| crystal | space group | functional | remark | heat of formation [eV per atom] | measured |
|---|---|---|---|---|---|
| TaCdI₄ | C2/m | r2SCAN+D3(BJ) | doubtful: the cells may be in different spin or electronic states, so their differences needn't come from the stated change | -0.52 | - |
| W₃Rh₅ | Amm2 | HSE06 | - | -0.25 | - |
| MnPt₂ | Cmcm | r2SCAN | - | -0.56 | - |
| iron ditelluride | C2/m | r2SCAN | - | -0.03 | FeTe2 (ε, Pnnm): formation enthalpy -0.25 eV/atom (298 K) |
| Fe₅Co | P2/m | r2SCAN | - | -0.07 | - |
| VSnPt₂S₈ | P3m1 | optPBE-vdW | - | -0.57 | - |
| ScPtCuAl | F4̄3m | HSE06 | doubtful: it includes the strain energy of another functional's geometry | -0.92 | - |
| Sc₅SbSe₄ | Immm | r2SCAN+rVV10 | - | -1.68 | - |
| Ag₃PuBr₈ | R3̄m | r2SCAN+rVV10 | - | -0.87 | - |
| SmZn₂Ge₂ | I4/mmm | PBEsol | - | -0.45 | - |
| Cd₂Te₃I₂Br₂ | P3̄m1 | r2SCAN+D4 | - | -0.55 | - |
| Li₆CuCl₈ | I4/mmm | r2SCAN | - | -1.79 | - |
| ScTa₃ | P4/mmm | r2SCAN | - | 0.04 | - |
| Ba₂CaAuO₆ | Fm3̄m | r2SCAN | - | -1.93 | - |
| ordered Sn₀.₂₅Si₀.₇₅ | Pmn2₁ | LAK | doubtful: it includes the strain energy of another functional's geometry | 0.15 | - |
| Y₂Pd₄AlSn₃ | P4̄m2 | r2SCAN | - | -0.79 | - |
| SrCaPrSbO₆ | P1̄ | r2SCAN | - | -2.82 | - |
| KInAs4 | Fdd2 | r2SCAN | - | -0.28 | - |
| CaMgAuZn | F4̄3m | r2SCAN | - | -0.43 | - |
| ZnCoFe4O8 | R3m | r2SCAN+U | - | -1.64 | - |
| MgAs₂O₄ | C2/m | PBEsol | - | -1.60 | - |
| Na2ZnSi3O8 | P21 | r2SCAN | - | -2.65 | - |
| ZnMn2O4 | I41/amd | rVV10 | - | -1.79 | formation enthalpy -1337 kJ/mol, or -1.9796 eV/atom (hetaerolite, 298.15 K) |
| Zr₄Ni₅Ag₃Sn₄ | P4̄3m | LDA | doubtful: it includes the strain energy of another functional's geometry | -0.31 | - |